WMoRuPt in Pmmm, #47 by r2SCAN meta-GGA -> Fermi-level DOS including spin-orbit effects 0.56 per eV per atom
Y₂MgAu₃Zn₄ in P4̄m2, #115 by r2SCAN meta-GGA -> Fermi-level DOS including spin-orbit effects 0.46 per eV per atom
CaHf₂TiN₄ in Imma, #74 by r2SCAN meta-GGA -> Fermi-level DOS including spin-orbit effects 0.29 per eV per atom, binding energy per atom relative to free atoms (SOC included) 6.52 eV atom⁻¹